First-principles data

r2SCAN+rVV10 predicts that orthorhombic AgNbO7Se2 (Cmcm) has a bulk modulus of 52 GPa.

HSE06 + SOC gives wurtzite Ge0.5Si0.5 a relaxation-time-normalized electrical conductivity of the undoped crystal parallel to the a axis at 600 K of 0.0016 ×10¹⁸ per Ω m s, a relaxation-time-normalized electrical conductivity of the undoped crystal parallel to the a axis at 900 K of 0.062 ×10¹⁸ per Ω m s, a ratio of c-axis electrical conductivity to relaxation time at 600 K without doping of 0.00089 ×10¹⁸ per Ω m s and a ratio of c-axis electrical conductivity to relaxation time at 900 K without doping of 0.035 ×10¹⁸ per Ω m s.

hybrid DFT (HSE06) predicts that monoclinic Bi3CaS6 (P21/m) has a calculated energy band gap of 0.0 eV.

DFT (r2SCAN) gives Pt5Cd (P4/mmm) a minimum optical phonon frequency ω_min at the Γ point (imaginary modes negative) of 44.29 1/cm.

DFT (r2SCAN) gives tetragonal CuPdZn (I4mm) a V/N of 13 Å^3/atom.

DFT (r2SCAN) predicts that monoclinic CrKP2S7 (C2) has a separation of the two highest valence bands in the VBM spin channel of 0.05 eV.

DFT (r2SCAN) gives rhombohedral O6SbSr2Y (R-3) a V/N of 14 Å^3/atom.

r2SCAN+rVV10 predicts that monoclinic IrSbSe4 (C2/m) (temp. 300 K) has an a-axis lattice thermal conductivity of a single 100 nm grain of 3.2 W/m·K, a phonon thermal conductivity in the b direction inside one 100 nm grain of 14 W/m·K and a c-axis lattice thermal conductivity of a single 100 nm grain of 12 W/m·K.

hybrid DFT (HSE06) gives monoclinic Ca6LiN3Na2Se3 (C2/m) (-1.5% biaxial strain parallel to (100)) a calculated energy band gap of 1.7 eV.

DFT (r2SCAN) gives tetragonal CrRhTa6 (I4/mmm) a ħω_p (intraband, unscreened) of 5.18 eV, a minimum unscreened plasma energy over polarizations of 3.87 eV, a lowest plasmon energy ħω_pl of 21.55 eV, a plasmonic FOM (−Re ε/Im ε) at 633 nm of 0.27, an α_s (opaque sample) of 35 % and a light transmittance τ_v of a 10 nm layer of 20 %.

hybrid DFT (HSE06) predicts that gallium replacing silicon at the interface between Y3Si5(0001) and Si(111) (2D concentration of 1.3×10¹⁴ atoms per cm²) (remark: a nearly equal site gives another shift; an idealized interface; the same calculation in r2SCAN failed its lab check) has a ΔΦ_Bn (doped − undoped) of 0.27 eV.

DFT (r2SCAN) predicts that orthorhombic B2CaPd5 (Immm) (remark: elastically unstable) has a stiffness coefficient c44 of -33.8 GPa, a stiffness coefficient c55 of 106 GPa and a stiffness coefficient c66 of 54.6 GPa.

DFT (r2SCAN) predicts that cubic Hf3NbO (Pm-3m) has an average Bader volume of Hf of 17.5 Å³, an average Bader volume of Nb of 25.5 Å³ and an average Bader volume of O of 9.7 Å³.

HSE06 + SOC predicts that monoclinic CuGaSTe (Cc) has a Seebeck coefficient α at 900 K without doping of -548 μV/K.

r2SCAN with HSE06 band edges gives the oxygen self-interstitial in orthorhombic O5Sn2Zn (Cmcm) a (+/2+) CTL above the VBM of 0.44 eV, a (+/2+) CTL below the CBM of 2.30 eV, a (0/+) CTL above the VBM of 0.84 eV, a (0/+) CTL below the CBM of 1.90 eV, a (2−/0) CTL above the VBM of 1.84 eV and a (2−/0) CTL below the CBM of 0.90 eV.

DFT (r2SCAN) predicts that Hf2CrB6 (P6/mmm) has a magnetic moment of 0.2 μB per atom.

r2SCAN+D3(BJ) gives monoclinic C6H8P2O4 (P21/c) an average of the 2 shortest interatomic distances from the P site of 1.728 Å.

TASK predicts that triclinic Au2S3SeSiSr (P1) has a harmonic average of the effective mass of holes over crystal directions of 0.496 m_0.

r2SCAN+rVV10 predicts that R-3m KSmS2(10-14) on Fd-3m Ge(110) has a work of separation of 0.585 J m-2, a shortest nearest-neighbor distance across the interface of 2.45 Å and an interface dipole of -1.52 eV.

PET-OMat-S (machine-learned potential) predicts that monoclinic B2Co5Fe (P21) has a bulk modulus of 217 GPa.

r2SCAN+rVV10 gives the Pd(100)–WSe2 monolayer interface a work of separation without relaxation of 1.280 J m-2, an interfacial spacing of 2.352 Å, a WF of the contact of 5.172 eV and a change in vacuum level upon adsorption of the 2D material of -0.628 eV.

DFT (r2SCAN) gives orthorhombic CSiTa3 (Cmcm) an orientation-averaged linear expansion coefficient α(300 K) of 5.6 ppm/°C, an average linear thermal expansion coefficient between 300 and 1000 K of 6.4 ppm/°C, a mean linear CTE at room temperature (full QHA) of 5.8 ppm/°C, an electronic thermal expansion coefficient α_el of 0.1 ppm/°C, a Gruneisen constant at room temperature of 1.72 and a (∂P/∂T)_V at room temperature of 4.2 MPa/K.

r2SCAN+rVV10 gives triclinic C14H14Cl2N2OZn (P-1) an energy above hull (E_hull) of 194 meV per atom, an atomisation energy per atom of 4.84 eV/atom and a density ρ of 1.69 g/cc.

r2SCAN+rVV10 predicts that hexagonal KSbSn (P63mc) has an electron density-of-states effective mass of 1.0 m_0, a 300 K effective density of conduction-band states N_C of 2.5e+19 cm^-3, a CB1–CB2 separation of 0.49 eV, a valence-band hole effective mass of 0.34 m_0, a density of states effective mass of holes of 0.90 m_0 and a valence-band effective DOS at room temperature of 2.1e+19 cm^-3.